Within DD-RSH-CAM, Cd on Sn's site in CdSnF6 (R-3) is found to have an ε(-/2-) − Ev of 5.05 eV and an Ec − ε(-/2-) of 5.29 eV.
low-temperature tetragonal La₂CoO₄ (ion: O, by: vacancy, directions: 3) was studied in r2SCAN (on a learned potential's structures, which DFT didn't relax again where its forces were small, with any size correction from that potential's own relaxations) (remark: here with no correction for the supercell's size), where its migration barrier Em for 3D O diffusion by the vacancy mechanism equals 1.29 eV.
BeCrSnF₆ (P1) was studied in r2SCAN+U+rVV10, where its magnitude of the Cr quadrupole coupling constant equals 13.5 MHz, its Cr NQR frequency ν_NQR (highest line) equals 6.76 MHz, its zz component of the Sn electric-field-gradient tensor in its principal axis system equals -20.2 ×10²¹ V/m² and its (Vxx − Vyy)/Vzz at the Sn site equals 0.37.
Ba₂YOsO₆ (Fm-3m) was studied in r²SCAN, where its shear modulus equals 84.8 GPa, its Young modulus equals 215 GPa, its Poisson's ratio σ equals 0.27, its mass density equals 7.36 g/cc, its B equals 153 GPa and its universal anisotropy index A^U equals 0.39.
La3Pt2Ge4 (C2/m) was studied in HSE, where its theoretical band gap equals 0.00 eV.
Within r²SCAN, Ni3PtGa4 (R3) is found to have a magnetic moment per atom of 0.00 μ_B/atom.
MnSe2 (Cmce) was studied in r2SCAN+rVV10, where its spontaneous magnetization equals 0.55 T and its electron spin polarisation at εF equals 83 %. In the lab, MnSe2 (P-3m1) shows a saturation moment per atom of 1.3 μB (monolayer, film, approximate, MBE-grown on GaSe-seeded GaAs).
Within r²SCAN, Ag₆CuF₁₂ (R-3) is found to have a formation enthalpy of -1.38 eV atom⁻¹.
TiPtCu₂ (P2₁/m) was studied in r²SCAN, where its wavelength at the reflectance minimum equals 410 nm and its reflectance at the dip equals 50 %.
Within r²SCAN, Rh₄Pt₅Zn (P4/mmm) is found to have an incompressibility of 250 GPa.
Interstitial O in tetragonal SrSnO3 (I4/mcm) (in the growth that favours it most) was studied in r2SCAN with HSE06 band edges (remark: further charges may be stable), where its formation energy for EF in the middle of the band gap equals 2.62 eV.
ordered In₀.₆Al₀.₄P (I-4m2) was studied in rVV10, where its formation enthalpy equals -0.38 eV atom⁻¹.
C₂₄H₂₆O₆S₂ (P-1) was studied in r2SCAN+rVV10, where its formation enthalpy equals -0.24 eV atom⁻¹.
Within r²SCAN, K4ReN3 (C2/c) is found to have a formation enthalpy of -0.39 eV atom⁻¹.
FePdCu₂ (P4mm) (+1% uniaxial strain along [100]) was studied in DFT-LDA, where its magnetic moment per atom equals 0.74 μ_B/atom.
ReAlGe (P4/nmm) was studied in HSE, where its theoretical direct band gap equals 1.38 eV.
Within r2SCAN+SOC, Au_Ag (next to 3 Ga and 6 Sc) in ScAgGa (P31m) (1 in 9) is found to have an average DOS within approximately ±0.4 eV of the Fermi level of 0.414 states/eV per atom.
Within r²SCAN, Ba₃Rh₂Sn₄ (C2/m) is found to have an elastic tensor component C46 of 1.2 GPa.
La4SeBr5 (C2/m) was studied in r2SCAN+rVV10, where its interband ε2 at 0.5 eV equals 22, its interband ε2 at 0.75 eV equals 20, its interband ε2 at 1 eV equals 20, its interband ε2 at 1.25 eV equals 13, its interband ε2 at 1.5 eV equals 9.6 and its interband ε2 at 2 eV equals 4.7.
Within r2SCAN+U, Fe5(PO4)2(P2O7)2 (P21) is found to have a n(Fe 3d) per atom summed over filled states of 5.7, a Fe 3d-band center vs. VBM (occupied states) of -6.72 eV, a n(P 3p) per atom summed over filled states of 1.1, a P 3p-band center vs. VBM (occupied states) of -7.13 eV, a n(O 2p) per atom summed over filled states of 5.1 and an O 2p-band center vs. VBM (occupied states) of -4.86 eV.
Fe₂O(BO₃) warwickite (P2₁/c) was studied in r2SCAN+U, where its elastic tensor component C46 equals 0.0 GPa.
Within r²SCAN, Mg2In6Sn (P-1) is found to have a real part of the dielectric constant at a wavelength of 633 nm of -34 and an optical dielectric constant (imaginary part, 633 nm) of 22.
Within GGA-PBEsol, Zr₃Ti₃Ga₂P (P-62m) is found to have a lowest ω_opt(Γ) (< 0 if imaginary) of 129.8 1/cm, an ab-plane electron-phonon resistivity at 300 K of 84.22 μΩ cm, a phonon resistivity ρph parallel to c at T = 300 K of 21.50 μΩ cm, an electron-phonon mass enhancement parameter λ of 0.220 and a mean free path of electrons at 300 K of 4.985 nm.
LaIrGe₃ (I4mm) was studied in r²SCAN, where its volume-specific absorption cross-section σ_abs/V of a small sphere in H₂O (400–700 nm) equals 12 μm²/μm³ and its volume-specific absorption cross-section σ_abs/V of a small sphere in H₂O (700–1350 nm) equals 4.1 μm²/μm³.